Calculated properties

## IrCo2Al3 [No. 123]
PBEsol+DMFT results
Sommerfeld coefficient γ: 10.656 mJ/(mol K²)

## CaMgCuAl [No. 12]
r2SCAN results
E_hull: 64 meV/atom
crystal binding energy relative to isolated atoms: 3.01 eV per atom
density of states at the Fermi energy: 0.59 per eV per atom
band value of the electronic specific heat coefficient: 5.52 mJ/(mol K²)
mass per unit volume: 3.03 g/cm3

## LaZn2 [No. 191]
r2SCAN results
E_hull: 28 meV/atom
crystal binding energy relative to isolated atoms: 2.66 eV per atom
density of states at the Fermi energy: 0.92 per eV per atom
band value of the electronic specific heat coefficient: 6.48 mJ/(mol K²)
mass per unit volume: 6.53 g/cm3

## Sr2AlRuO6 [No. 225]
r2SCAN results
entropy of lattice vibrations at 50 K: 10 J/(mol K)
entropy of lattice vibrations at 100 K: 46 J/(mol K)
entropy of lattice vibrations at 200 K: 127 J/(mol K)
entropy of lattice vibrations at 298 K: 198 J/(mol K)
entropy of lattice vibrations at 600 K: 349 J/(mol K)
entropy of lattice vibrations at 1000 K: 471 J/(mol K)